Calculated properties

At the r2SCAN level, Ni5SnS [P4/mmm] shows a nearest neighbours (Ni–S) of 2.24 Å and a nearest neighbours (Ni–Sn) of 2.60 Å. At the r2SCAN level, Nb5WMn4 [P4/mmm] shows a nearest neighbours (Nb–Mn) of 2.66 Å and a nearest neighbours (Nb–W) of 2.75 Å.